Q: What does r²SCAN + SOC give for hole carriers in orthorhombic LiSr<sub>2</sub>Ge<sub>3</sub> (Fmmm) (remark: The undoped crystal's own electrons and holes change the coefficient by 10 μV/K or more up to 10²⁰ per cm³ at 300 K, up to 10²¹ at 600 K and up to 10²¹ at 900 K, and the second set's often at heavier doping and lower temperature too. Those values, of which some even have their sign reversed, hang on the overlap, and on giving electrons and holes the same relaxation time. r2SCAN can close a real gap. HSE06 gives these bands no gap)?
A: The Seebeck coefficient at 600 K and a carrier concentration of 1e+18 cm⁻³ is -19 uV/K, the Seebeck coefficient at 600 K and a carrier concentration of 1e+19 cm⁻³ is -19 uV/K, the Seebeck coefficient at 600 K and a carrier concentration of 1e+20 cm⁻³ is -16 uV/K and the Seebeck coefficient at 600 K and a carrier concentration of 1e+21 cm⁻³ is 13 uV/K.

Task: estimate the r²SCAN + SOC result for n-type conduction in tetragonal ordered In<sub>0.5</sub>Al<sub>0.5</sub>P (I-42d).
Answer: Seebeck coefficient at 600 K and a carrier concentration of 1e+18 cm⁻³ -540 uV/K, Seebeck coefficient at 600 K and a carrier concentration of 1e+19 cm⁻³ -348 uV/K, Seebeck coefficient at 600 K and a carrier concentration of 1e+20 cm⁻³ -189 uV/K and Seebeck coefficient at 600 K and a carrier concentration of 1e+21 cm⁻³ -84 uV/K

Task: estimate the r²SCAN + SOC result for n-type conduction in tetragonal Ga<sub>2</sub>Te<sub>5</sub> (I4/m) (remark: The undoped crystal's own electrons and holes change the coefficient by 10 μV/K or more up to 10¹⁸ per cm³ at 900 K, and the second set's often at heavier doping and lower temperature too. Those values hang on the gap, and on giving electrons and holes the same relaxation time. r2SCAN usually makes a gap too narrow. HSE06 gives these bands a gap of 1.44 eV).
Answer: Seebeck coefficient at 600 K and a carrier concentration of 1e+18 cm⁻³ -565 uV/K, Seebeck coefficient at 600 K and a carrier concentration of 1e+19 cm⁻³ -370 uV/K, Seebeck coefficient at 600 K and a carrier concentration of 1e+20 cm⁻³ -195 uV/K and Seebeck coefficient at 600 K and a carrier concentration of 1e+21 cm⁻³ -88 uV/K

Q: What does r²SCAN + SOC give for holes in pyrochlore Lu2Ti2O7 (Fd-3m)?
A: The Seebeck coefficient at 600 K and a carrier concentration of 1e+18 cm⁻³ is 778 uV/K, the Seebeck coefficient at 600 K and a carrier concentration of 1e+19 cm⁻³ is 580 uV/K, the Seebeck coefficient at 600 K and a carrier concentration of 1e+20 cm⁻³ is 382 uV/K and the Seebeck coefficient at 600 K and a carrier concentration of 1e+21 cm⁻³ is 189 uV/K.

Q: What does HSE06 + SOC give for n-type conduction in tetragonal Ta<sub>4</sub>Ir<sub>5</sub>Sb<sub>5</sub> (I-4)?
A: The Seebeck coefficient at 600 K and a carrier concentration of 1e+18 cm⁻³ is -606 uV/K, the Seebeck coefficient at 600 K and a carrier concentration of 1e+19 cm⁻³ is -408 uV/K, the Seebeck coefficient at 600 K and a carrier concentration of 1e+20 cm⁻³ is -218 uV/K and the Seebeck coefficient at 600 K and a carrier concentration of 1e+21 cm⁻³ is -61 uV/K.

Q: What does HSE06 give for hole carriers in tetragonal ErBi<sub>2</sub>O<sub>4</sub>I (P4/mmm)?
A: The Seebeck coefficient at 600 K and a carrier concentration of 1e+18 cm⁻³ is 667 uV/K, the Seebeck coefficient at 600 K and a carrier concentration of 1e+19 cm⁻³ is 469 uV/K, the Seebeck coefficient at 600 K and a carrier concentration of 1e+20 cm⁻³ is 272 uV/K and the Seebeck coefficient at 600 K and a carrier concentration of 1e+21 cm⁻³ is 100 uV/K.

Q: What does HSE06 + SOC give for hole carriers in CuCl-IV?
A: The Seebeck coefficient at 600 K and a carrier concentration of 1e+18 cm⁻³ is 776 uV/K, the Seebeck coefficient at 600 K and a carrier concentration of 1e+19 cm⁻³ is 578 uV/K, the Seebeck coefficient at 600 K and a carrier concentration of 1e+20 cm⁻³ is 382 uV/K and the Seebeck coefficient at 600 K and a carrier concentration of 1e+21 cm⁻³ is 196 uV/K.

Task: estimate the r²SCAN + SOC result for hole carriers in orthorhombic Mg<sub>2</sub>InSbN<sub>4</sub> (Pmn2<sub>1</sub>).
Answer: Seebeck coefficient at 600 K and a carrier concentration of 1e+18 cm⁻³ 741 uV/K, Seebeck coefficient at 600 K and a carrier concentration of 1e+19 cm⁻³ 544 uV/K, Seebeck coefficient at 600 K and a carrier concentration of 1e+20 cm⁻³ 350 uV/K and Seebeck coefficient at 600 K and a carrier concentration of 1e+21 cm⁻³ 181 uV/K

Task: estimate the r²SCAN + SOC result for hole carriers in monoclinic IrSbSe<sub>4</sub> (C2/m) (remark: The undoped crystal's own electrons and holes change the coefficient by 10 μV/K or more up to 10¹⁸ per cm³ at 600 K and up to 10¹⁹ at 900 K, and the second set's often at heavier doping and lower temperature too. Those values hang on the gap, and on giving electrons and holes the same relaxation time. r2SCAN usually makes a gap too narrow. HSE06 gives these bands a gap of 0.95 eV).
Answer: Seebeck coefficient at 600 K and a carrier concentration of 1e+18 cm⁻³ 509 uV/K, Seebeck coefficient at 600 K and a carrier concentration of 1e+19 cm⁻³ 416 uV/K, Seebeck coefficient at 600 K and a carrier concentration of 1e+20 cm⁻³ 233 uV/K and Seebeck coefficient at 600 K and a carrier concentration of 1e+21 cm⁻³ 119 uV/K

Q: What does r²SCAN + SOC give for hole carriers in trigonal BaGe<sub>4</sub>O<sub>9</sub> (P321)?
A: The Seebeck coefficient at 600 K and a carrier concentration of 1e+18 cm⁻³ is 813 uV/K, the Seebeck coefficient at 600 K and a carrier concentration of 1e+19 cm⁻³ is 615 uV/K, the Seebeck coefficient at 600 K and a carrier concentration of 1e+20 cm⁻³ is 416 uV/K and the Seebeck coefficient at 600 K and a carrier concentration of 1e+21 cm⁻³ is 214 uV/K.

Q: What does HSE06 + SOC give for n-type conduction in tetragonal Cu<sub>2</sub>CrS<sub>4</sub> (I-42m)?
A: The Seebeck coefficient at 600 K and a carrier concentration of 1e+18 cm⁻³ is -745 uV/K, the Seebeck coefficient at 600 K and a carrier concentration of 1e+19 cm⁻³ is -547 uV/K, the Seebeck coefficient at 600 K and a carrier concentration of 1e+20 cm⁻³ is -354 uV/K and the Seebeck coefficient at 600 K and a carrier concentration of 1e+21 cm⁻³ is -186 uV/K.

Task: estimate the r²SCAN + SOC result for electrons in CsTh2(PO4)3 (C2/c) (remark: The electrons are so heavy that they may hop rather than move in bands, which the calculation assumes).
Answer: Seebeck coefficient at 600 K and a carrier concentration of 1e+18 cm⁻³ -824 uV/K, Seebeck coefficient at 600 K and a carrier concentration of 1e+19 cm⁻³ -626 uV/K, Seebeck coefficient at 600 K and a carrier concentration of 1e+20 cm⁻³ -427 uV/K and Seebeck coefficient at 600 K and a carrier concentration of 1e+21 cm⁻³ -226 uV/K

Q: What does HSE06 + SOC give for hole carriers in monoclinic La<sub>3</sub>Y<sub>13</sub>O<sub>24</sub> (C2)?
A: The Seebeck coefficient at 600 K and a carrier concentration of 1e+18 cm⁻³ is 722 uV/K, the Seebeck coefficient at 600 K and a carrier concentration of 1e+19 cm⁻³ is 524 uV/K, the Seebeck coefficient at 600 K and a carrier concentration of 1e+20 cm⁻³ is 326 uV/K and the Seebeck coefficient at 600 K and a carrier concentration of 1e+21 cm⁻³ is 129 uV/K.

Q: What does r²SCAN + SOC give for hole carriers in monoclinic Ti(TeO<sub>3</sub>)<sub>2</sub> (P2<sub>1</sub>/c)?
A: The Seebeck coefficient at 600 K and a carrier concentration of 1e+18 cm⁻³ is 790 uV/K, the Seebeck coefficient at 600 K and a carrier concentration of 1e+19 cm⁻³ is 592 uV/K, the Seebeck coefficient at 600 K and a carrier concentration of 1e+20 cm⁻³ is 395 uV/K and the Seebeck coefficient at 600 K and a carrier concentration of 1e+21 cm⁻³ is 205 uV/K.

Q: What does HSE06 + SOC give for n-type conduction in monoclinic Tl<sub>2</sub>ZrS<sub>3</sub> (P2<sub>1</sub>/m)?
A: The Seebeck coefficient at 600 K and a carrier concentration of 1e+18 cm⁻³ is -641 uV/K, the Seebeck coefficient at 600 K and a carrier concentration of 1e+19 cm⁻³ is -444 uV/K, the Seebeck coefficient at 600 K and a carrier concentration of 1e+20 cm⁻³ is -257 uV/K and the Seebeck coefficient at 600 K and a carrier concentration of 1e+21 cm⁻³ is -102 uV/K.

Task: estimate the HSE06 + SOC result for n-type conduction in monoclinic AlPO<sub>4</sub> (P2<sub>1</sub>).
Answer: Seebeck coefficient at 600 K and a carrier concentration of 1e+18 cm⁻³ -509 uV/K, Seebeck coefficient at 600 K and a carrier concentration of 1e+19 cm⁻³ -313 uV/K and Seebeck coefficient at 600 K and a carrier concentration of 1e+20 cm⁻³ -135 uV/K